Calculated properties

SnGe2Te3 (P3m1) / r²SCAN+rVV10 / lowest optical phonon frequency at Γ: 52 cm^-1 / frequency of the highest optical mode at the Γ point (LO–TO splitting included): 173 cm^-1
LaPt2CdIn (I-4m2) / DFT (PBEsol) / lowest optical phonon frequency at Γ: 57 cm^-1 / ω_max(Γ) without LO-TO splitting: 165 cm^-1 / vibrational frequency of lanthanum moving in phase with its own copies: 74 cm^-1
Na3RhF6 (Fm-3m) / r²SCAN+rVV10 / lowest optical phonon frequency at Γ: -141 cm^-1 / frequency of the highest optical mode at the Γ point (LO–TO splitting included): 647 cm^-1
AgReO4 (I41/a) / r²SCAN+rVV10 / lowest optical phonon frequency at Γ: 66 cm^-1 / frequency of the highest optical mode at the Γ point (LO–TO splitting included): 955 cm^-1 / minimum eigenvalue of the static dielectric tensor: 7.36
RhSi3SbAs2 (Cm) / r²SCAN+rVV10 / lowest optical phonon frequency at Γ: 127 cm^-1 / frequency of the highest optical mode at the Γ point (LO–TO splitting included): 443 cm^-1
LiAsTe2 (Cc) / r²SCAN+rVV10 / lowest optical phonon frequency at Γ: 48 cm^-1 / frequency of the highest optical mode at the Γ point (LO–TO splitting included): 239 cm^-1
Li3Bi3Se2S4 (C2/m) / r²SCAN+rVV10 / lowest optical phonon frequency at Γ: -18 cm^-1 / frequency of the highest optical mode at the Γ point (LO–TO splitting included): 316 cm^-1
LiLuTe2 (P3m1) / r²SCAN+rVV10 / lowest optical phonon frequency at Γ: 80 cm^-1 / frequency of the highest optical mode at the Γ point (LO–TO splitting included): 386 cm^-1
SnBrF (Cmcm) / r²SCAN+rVV10 / lowest optical phonon frequency at Γ: -76 cm^-1 / frequency of the highest optical mode at the Γ point (LO–TO splitting included): 386 cm^-1
CsAuP (C2/m) / r²SCAN+rVV10 / lowest optical phonon frequency at Γ: 51 cm^-1 / frequency of the highest optical mode at the Γ point (LO–TO splitting included): 394 cm^-1
Ni3CdBiS2 (R-3m) / DFT (PBEsol) / lowest optical phonon frequency at Γ: 62 cm^-1 / ω_max(Γ) without LO-TO splitting: 397 cm^-1
MgIn2Te4 (I-4) / r²SCAN+rVV10 / lowest optical phonon frequency at Γ: 50 cm^-1 / frequency of the highest optical mode at the Γ point (LO–TO splitting included): 272 cm^-1
Cs2Ge2Br3Cl3 (P3m1) / r²SCAN+rVV10 / lowest optical phonon frequency at Γ: 29 cm^-1 / frequency of the highest optical mode at the Γ point (LO–TO splitting included): 280 cm^-1
PbLuCuS3 (Cmcm) / r²SCAN+rVV10 / lowest optical phonon frequency at Γ: 18 cm^-1 / frequency of the highest optical mode at the Γ point (LO–TO splitting included): 310 cm^-1
Ba3WO5Cl2 (Imm2) / r²SCAN+rVV10 / lowest optical phonon frequency at Γ: 57 cm^-1 / frequency of the highest optical mode at the Γ point (LO–TO splitting included): 793 cm^-1 / mean polar phonon frequency: 138 cm^-1
KBeBO3 (P21) / r²SCAN+rVV10 / lowest optical phonon frequency at Γ: 125 cm^-1 / frequency of the highest optical mode at the Γ point (LO–TO splitting included): 1426 cm^-1